Calculations on Ba2Se3 (#2) with r2SCAN yield a unit cell volume (5 atoms) of 171.5 Å³ and a volume per atom of 34.31 Å³. With r2SCAN, we obtain for Ni2P2Sr (#139) a unit cell volume of 168.1 Å³, a number of atoms in the cell of 10 and a volume per atom of 16.81 Å³. Calculations on InAl3P2Sb2 (R3m) with r2SCAN yield a unit cell volume (hexagonal axes) of 626.7 Å³, a number of formula units Z of 3 and a volume per atom of 26.11 Å³. Calculations on Ni6GeO8 (Fm-3m) with r²SCAN+U yield a unit cell volume (60 atoms) of 581.4 Å³ and a volume per atom of 9.690 Å³. With r2SCAN, we obtain for Co2CrMn5Mo4 (#12) a unit cell volume of 290.4 Å³ and a number of formula units Z of 2. With r2SCAN, we obtain for LiOCN (R3m) a unit cell volume (hexagonal axes) of 129.5 Å³ and a number of atoms in the cell of 12. With r²SCAN+D3, we obtain for BiSeI (Pnma) a unit cell volume (12 atoms) of 398.9 Å³. With PET-OMAD-S (machine-learned potential), we obtain for Ti2VPd (Ama2) a unit cell volume (Z = 4) of 236.2 Å³. With OFR2, we obtain for MgP2Sn2 (#166) a unit cell volume (hexagonal axes) of 326.6 Å³ and a number of formula units Z of 3. With r2SCAN, we obtain for Pt4Ru5 (#139) a unit cell volume of 256.7 Å³, a number of atoms in the cell of 18 and a volume per atom of 14.26 Å³. Calculations on Ag4HfZr (#71) with r2SCAN yield a unit cell volume of 221.3 Å³ and a number of formula units Z of 2. With rVV10, we obtain for Pb2S3 (#166) a unit cell volume (hexagonal axes, 15 atoms) of 383.1 Å³ and a volume per atom of 25.54 Å³. With HSE06, we obtain for Nd2O12Te3 (#164) a unit cell volume of 279.3 Å³ and a number of formula units Z of 1. Calculations on TiSTe (P-3m1) with optB88-vdW yield a unit cell volume of 140.5 Å³, a number of atoms in the cell of 6 and a volume per atom of 23.41 Å³. With r2SCAN, we obtain for Nb3Te4 (#176) a unit cell volume of 370.6 Å³ and a number of formula units Z of 2. With rev-vdW-DF2, we obtain for Ga2Hf (#191) a unit cell volume of 52.44 Å³ and a number of atoms in the cell of 3. Calculations on HfO8TiZr2 (#6) with LDA yield a unit cell volume (12 atoms) of 232.4 Å³. With HSE06, we obtain for BiIn3S6 (#11) a unit cell volume of 553.0 Å³, a number of atoms in the cell of 20 and a volume per atom of 27.65 Å³. Calculations on PS3Zr3 (#214) with r2SCAN yield a unit cell volume of 1132 Å³ and a number of formula units Z of 8. With SevenNet-0 (machine-learned potential), we obtain for NiO (#166) a unit cell volume (hexagonal axes, 6 atoms) of 56.47 Å³ and a volume per atom of 9.411 Å³. With PBEsol, we obtain for CaO4Pt2 (#131) a unit cell volume (Z = 2) of 181.7 Å³ and a volume per atom of 12.98 Å³. With r²SCAN+rVV10, we obtain for K4Pa3ScTe8 (#166) a unit cell volume (hexagonal axes) of 1657 Å³, a number of atoms in the cell of 48 and a volume per atom of 34.52 Å³. With WC, we obtain for HfO4Zr (#88) a unit cell volume (24 atoms) of 264.7 Å³. With r²SCAN+D3(BJ), we obtain for BrClFH3Pb (#62) a unit cell volume (Z = 4) of 588.4 Å³ and a volume per atom of 21.01 Å³.